| Compound | Symmetry | System | Functional | Electronic part of the relative permittivity after widening the bandgap to that of HSE06 | ε_static (E_g widened to the HSE06 value) |
|---|---|---|---|---|---|
| CsYO2 | R-3m, rhombohedral | carriers: electrons | PBEsol, with the gap widened to HSE06's | 3.7 | 21.5 |
| PbI2 | P63/mmc | carriers: holes | PBEsol, with the gap widened to HSE06's | 5.4 | 11.3 |
| CsCl-type thallium monoiodide | - | - | PBEsol, with the gap widened to HSE06's | 6.3 | 72.7 |